Computed values

| Compound | Symmetry | Method | Result |
|---|---|---|---|
| hexagonal Zr3ZnC2 | P6_3/mmc, No. 194 | r2SCAN | Im ε_inter at ħω = 3 eV 15; Im ε_inter at ħω = 5 eV 8.1 |
| tetragonal MnCo2ZnN | P4/mmm, No. 123 | r2SCAN | shear modulus of elasticity 87.5 GPa; Young's modulus E 225 GPa; Poisson ratio (ν) 0.29; volumetric mass density 7.68 g/cm^3; bulk modulus (K) 178 GPa; universal anisotropy index (5G_V/GR + KV/KR − 6) 0.58 |
| ZrReFe | Amm2 | r2SCAN | K0 191 GPa |
| Li3AlF6 | C2/c | r2SCAN | Bader partial charge averaged over Li sites 0.92 e; Bader partial charge averaged over Al sites 2.64 e; Bader partial charge averaged over F sites -0.90 e |